Calculated properties

ZrNbAl (space group P63/mmc) was studied in DFT-r2SCAN, where its unit cell volume equals 112.6 Å³, its number of formula units Z equals 2 and its volume per atom equals 18.77 Å³.
Zn2Hg2SSe3 (space group P-421m) was studied in SevenNet-0+D3(BJ) (machine-learned potential), where its unit cell volume equals 401.3 Å³ and its number of atoms in the cell equals 16.
Within DFT-r2SCAN, CsAuZnTe2 (space group Cmme) is found to have a unit cell volume (Z = 4) of 702.6 Å³.
PbBi25MnThTe7Se11S3 (space group P1) was studied in r²SCAN+rVV10, where its unit cell volume (Z = 1) equals 1557 Å³.
Within PET-OMat-S (machine-learned potential), Ti4AlC2N3 (space group R3m) is found to have a unit cell volume (hexagonal axes) of 289.7 Å³ and a number of formula units Z of 3.
W3Ta2Mo7 (space group Immm) was studied in EAM (force field), where its unit cell volume equals 386.4 Å³ and its number of atoms in the cell equals 24.
Within GFN1-xTB (tight binding), GeC3 (space group P-4m2) is found to have a unit cell volume of 34.49 Å³ and a number of atoms in the cell of 4.
Within OFR2, AgCu4Al3 (space group P3m1) is found to have a unit cell volume (8 atoms) of 108.9 Å³.
Within SOGGA, TiNbMoAl5 (space group P4/mmm) is found to have a unit cell volume of 124.2 Å³ and a number of atoms in the cell of 8.
Within GFN1-xTB (tight binding), Pb4STeSe2 (space group P21/m) is found to have a unit cell volume of 417.6 Å³ and a number of formula units Z of 2.
Within PET-OMAD-S (machine-learned potential), Be2Ge (space group Fm-3m) is found to have a unit cell volume of 152.7 Å³ and a number of atoms in the cell of 12.
Within DFT-PBE, cubic NbN is found to have a unit cell volume of 85.77 Å³ and a number of formula units Z of 4.
Within DFT-r2SCAN, KCuZrTe3 (space group Pnma) is found to have a unit cell volume (Z = 4) of 719.3 Å³.
Within rigid-ion Morse (force field), SnSi2O6 (space group Ima2) is found to have a unit cell volume of 511.1 Å³ and a number of formula units Z of 4.
Within r²SCAN+D3(BJ), AgAuAs2O4 (space group Pm) is found to have a unit cell volume (Z = 2) of 242.1 Å³.
In2PbI5Cl (space group P1) was studied in DFT-PBEsol, where its unit cell volume equals 348.3 Å³ and its number of atoms in the cell equals 9.
Within r²SCAN+rVV10, Ba2Ge (space group Pnma) is found to have a unit cell volume of 456.7 Å³ and a number of atoms in the cell of 12.
Tl2Cr3O12 (space group C2/c) was studied in r²SCAN+U, where its unit cell volume (68 atoms) equals 850.0 Å³.
Within DFT-r2SCAN, Sr3Pd6Ga2 (space group Im-3m) is found to have a unit cell volume of 920.0 Å³, a number of formula units Z of 4 and a volume per atom of 20.91 Å³.
Within MACE-MPA-0 (machine-learned potential), Zr4CoNi3Bi4 (space group P-43m) is found to have a unit cell volume (Z = 1) of 244.4 Å³.
Ga6AlN2As5 (space group Cm) was studied in DFT-r2SCAN, where its unit cell volume equals 529.2 Å³ and its number of formula units Z equals 2.
HgGaAlSiAs4 (space group I-4) was studied in DFT-r2SCAN, where its unit cell volume (Z = 2) equals 374.6 Å³.
Within DFT-r2SCAN, BaBiSeS (space group R3m) is found to have a unit cell volume (hexagonal axes) of 364.7 Å³, a number of atoms in the cell of 12 and a volume per atom of 30.39 Å³.
RbK2Au3P2 (space group R-3m) was studied in r²SCAN+rVV10, where its unit cell volume (hexagonal axes, 24 atoms) equals 633.6 Å³ and its volume per atom equals 26.40 Å³.
Within DFT-PBEsol, YAlO3 (space group Imma) is found to have a unit cell volume of 201.5 Å³ and a number of formula units Z of 4.
rocksalt CdO was studied in DFT (LDA), where its unit cell volume equals 99.04 Å³ and its number of formula units Z equals 4.
Within DFT-r2SCAN, Y3Mg3Ag2Au (space group P-62m) is found to have a unit cell volume (9 atoms) of 209.2 Å³.
Pd4Au5 (space group Immm) was studied in DFT-r2SCAN, where its unit cell volume (18 atoms) equals 293.8 Å³.
Y2ScZn (space group P4mm) was studied in DFT-PBEsol, where its unit cell volume equals 98.21 Å³, its number of formula units Z equals 1 and its volume per atom equals 24.55 Å³.
Hf2CrIr2CuGa2 (space group P-4m2) was studied in DFT-PBEsol, where its unit cell volume equals 120.1 Å³ and its number of formula units Z equals 1.
ZrTe2 (space group P-3m1) was studied in PBE+D3(BJ), where its unit cell volume equals 85.06 Å³ and its number of atoms in the cell equals 3.
Within r²SCAN+rVV10, CsPt3In4Ga (space group P6/mmm) is found to have a unit cell volume (9 atoms) of 246.2 Å³ and a volume per atom of 27.35 Å³.